Calculated properties

Q: What does r2SCAN give for Li9Hg [R-3m, no. 166]?
A: The photon-energy span of the hyperbolic band is 0.00 eV, the chroma in the L*a*b* color space is 2, the CIELAB L* is 97, the CIE a* is -1, the color coordinate b* is 2 and the lowest plasma energy E_p over electric-field directions is 4.87 eV.

Task: estimate the r2SCAN result for SrPdIn [Pnma, no. 62].
Answer: photon-energy span of the hyperbolic band 0.00 eV, chroma in the L*a*b* color space 3, CIELAB L* 78, CIE a* -2, color coordinate b* -1 and lowest plasma energy E_p over electric-field directions 2.99 eV

Q: What does r2SCAN+rVV10 give for NbMo2Si6 [Fmmm, no. 69]?
A: The photon-energy span of the hyperbolic band is 0.00 eV, the chroma in the L*a*b* color space is 4, the CIELAB L* is 75, the CIE a* is -4, the color coordinate b* is -2 and the lowest plasma energy E_p over electric-field directions is 2.59 eV.

Q: What does r2SCAN give for Th7Ru3 [P63mc]?
A: The photon-energy span of the hyperbolic band is 0.00 eV, the chroma in the L*a*b* color space is 5, the CIELAB L* is 85, the CIE a* is 0.00, the color coordinate b* is 5 and the lowest plasma energy E_p over electric-field directions is 1.80 eV.

Task: estimate the r2SCAN result for CaLuNi2As2 [P6_3/mmc, no. 194].
Answer: photon-energy span of the hyperbolic band 0.06 eV, chroma in the L*a*b* color space 12, CIELAB L* 71, CIE a* -8, color coordinate b* 9 and lowest plasma energy E_p over electric-field directions 0.88 eV

Task: estimate the r2SCAN result for TiNbS4 [P2/m, no. 10].
Answer: photon-energy span of the hyperbolic band 0.34 eV, chroma in the L*a*b* color space 20, CIELAB L* 66, CIE a* -1, color coordinate b* 20 and lowest plasma energy E_p over electric-field directions 1.03 eV

Task: estimate the r2SCAN result for SrYB4 [P6/mmm, no. 191].
Answer: photon-energy span of the hyperbolic band 0.33 eV, chroma in the L*a*b* color space 12, CIELAB L* 67, CIE a* 3, color coordinate b* 11 and lowest plasma energy E_p over electric-field directions 1.60 eV